Simulation summary

monoclinic Cd3S2Se4Zn3 in Pm, #6, +1.6% biaxial strain in the (001) plane
functional: Stillinger-Weber (force field)
energy relative to the unstrained cell: 5.098 meV/atom
mean in-plane stress, positive in tension: 2.100 GPa

Ti3Rh3Ge2Si in P-62m
functional: r2SCAN
reflectance (450 nm): 54 %
reflectance (550 nm): 50 %
reflectance (633 nm): 51 %
reflectance (650 nm): 51 %

monoclinic Cl6InNpRb2 in P21/c, #14
functional: r2SCAN+U
electrons per atom (filled shells, Rb 4p): 6.0
band centre from the valence band top (filled shells, Rb 4p): -10.74 eV
electrons per atom (filled shells, In 5s): 1.9
band centre from the valence band top (filled shells, In 5s): -2.72 eV
electrons per atom (filled shells, In 5p): 0.7
electrons per atom (filled shells, Np 6d): 1.7

hexagonal molybdenum dinitride (MoN2) in P-6m2, #187, at 300 K
functional: r2SCAN
frequency below which heat is carried (50%): 139 cm-1
frequency below which heat is carried (90%): 258 cm-1

tetragonal ordered Pd3In0.5Ga0.5 in P4/mmm, #123
functional: r2SCAN
electrons per atom (filled shells, Ga 4s): 1.2
band centre from the Fermi level (filled shells, Ga 4s): -6.46 eV
electrons per atom (filled shells, Ga 4p): 1.9
band centre from the Fermi level (filled shells, Ga 4p): -3.84 eV

PtRhTe4 in P2/m
functional: r2SCAN+rVV10
states at the Fermi level per eV per atom of its element (Pt 5d): 0.089
states at the Fermi level per eV per atom of its element (Rh 4d): 0.17
states at the Fermi level per eV per atom of its element (Te 5s): 0.009
states at the Fermi level per eV per atom of its element (Te 5p): 0.30

tetragonal CaMoZr2 in P4/mmm, #123
functional: PET-OMat-S (machine-learned potential)
lowest optical phonon at the zone centre (negative if imaginary): 71.97 cm⁻¹

PtRhSe4 in P2/m
functional: r2SCAN+rVV10
absorption of a small sphere in water (400 to 700 nm): 13 μm²/μm³
absorption of a small sphere in water (700 to 1350 nm): 5.7 μm²/μm³

tetragonal Ba4Bi2O in I4mm, #107, O monovacancy
functional: r2SCAN+rVV10 with HSE06 band edges
remark: further charges may be stable
transition level above valence band (+2/+1): 0.04 eV
transition level below conduction band (+2/+1): 1.03 eV

orthorhombic Li2SSe2Si in Cmc21, #36, on the lattice of Li2GeSSe2
functional: HSE06
lowest optical phonon at the zone centre (negative if imaginary): 60.96 cm⁻¹

triclinic C2H4CdN8O2 in P-1, #2, O monovacancy, site 2i at 0.15 0.42 0.7
functional: DD-RSH-CAM
transition level above valence band (+2/0): 2.72 eV
transition level below conduction band (+2/0): 3.81 eV

rhombohedral Cl6SnZn in R-3, #148, on the lattice of CdSnCl6
functional: r2SCAN
remark: without LO-TO splitting
top optical phonon: 298 cm-1

cubic Li3Pb(110) surface in Fm-3m, #225
functional: r2SCAN
surface energy: 0.64 J/m2

orthorhombic HLiO3Y2 in Immm, #71
functional: MACE-MPA-0 (machine-learned potential)
lowest optical phonon at the zone centre (negative if imaginary): 103.7 cm⁻¹

tetragonal ordered Hf0.5Ti1.5CN in I4/mmm, #139
functional: PBEsol
lowest optical phonon at the zone centre (negative if imaginary): 223.6 cm⁻¹
resistivity from phonons at 300 K (in the basal plane): 20.61 μΩ cm
resistivity from phonons at 300 K (along c): 14.03 μΩ cm
electron-phonon coupling constant λ: 0.522
electrons' mean free path at 300 K: 6.035 nm

triclinic CsSe3Ti in P-1, #2
functional: r2SCAN+rVV10 shifted to the HSE06 gap
calculated onset above band gap: 0.25 eV
onset of direct absorption at 10 per μm: 2.11 eV
efficiency of an ideal solar cell 0.5 μm thick by direct absorption: 23.4 %